Computed values

Task: estimate the r²SCAN result for In$_{12}$ZrLa$_3$ (P4/mmm).
Answer: color coordinate L* 86, colour parameter a* -2, colour coordinate b* 4 and CIELAB chroma 4

Task: estimate the r²SCAN+U result for NiAl5O6(OH)6 (Pmc21).
Answer: calculated density 3.65 g/cm³ and signed distance to the hull of all other phases (positive above) 16 meV atom⁻¹